DFT results

PET-OMat-S (machine-learned potential) gives In<sub>3</sub>CuSb<sub>3</sub> (Fmm2, No. 42) (remark: doubtful: it relaxed to a cell whose proportions differ from the given one's by over 8%) a cell volume V of 705.9 Å³ and a number of formula units Z of 4.
r2SCAN+SOC predicts that GaZn<sub>2</sub>Au (R3m, No. 160) has a unit cell volume (hexagonal axes, Z = 3) of 207.1 Å³ and a volume per atom of 17.26 Å³.